DFT results

orthorhombic lanthanum tantalum oxide La3TaO7 in Cmmm, no. 65 / r²SCAN / calculated direct-gap volume deformation potential a_V -0.62 eV / bulk modulus B 142 GPa
rhombohedral Al6C3N2 in R-3m, no. 166, free holes / HSE06 + SOC / thermopower S with 1e+18 carriers/cm³ at 900 K -179 uV/K / thermopower S with 1e+19 carriers/cm³ at 900 K -144 uV/K / thermopower S with 1e+20 carriers/cm³ at 900 K 176 uV/K / thermopower S with 1e+21 carriers/cm³ at 900 K 131 uV/K
orthorhombic Nb2MoCr intermetallic in Imma, no. 74 / r²SCAN / average atomic basin volume of niobium from Bader analysis 15.7 Å³ / average atomic basin volume of molybdenum from Bader analysis 17.8 Å³ / average atomic basin volume of chromium from Bader analysis 14.1 Å³
cubic ScFe4Au intermetallic in F-43m, no. 216 / PBEsol / volume 13.2 Å³ per atom
monoclinic copper manganese oxide CuMn5O12 in C2/m, no. 12 / r²SCAN+U+rVV10 / EFG tensor eigenvalue V_zz for Cu 9.48 ×10²¹ V/m² / EFG asymmetry parameter η at the Cu site 0.43 / Cu quadrupolar coupling magnitude 50.4 MHz / highest ν_NQR(Cu) 26.0 MHz
Y8FeSb3Te4 in R-3m / PBEsol / volume 27.8 Å³ per atom
rhombohedral iron vanadium oxide FeVO3 in R-3, no. 148 / r²SCAN+U / volume 10.1 Å³ per atom
Tl2MnSnTe4 in I-42m / r²SCAN+rVV10 / modulus of rigidity 14.7 GPa / Young's modulus E 37.4 GPa / Poisson coefficient 0.27 / mass density 7.07 g cm⁻³ / bulk modulus B 26.6 GPa / universal anisotropy 0.15